Ga2PdMgSc4 in No. 166; r2SCAN; imaginary part of the interband dielectric function at 3 eV: 10; imaginary part of the interband dielectric function at 5 eV: 10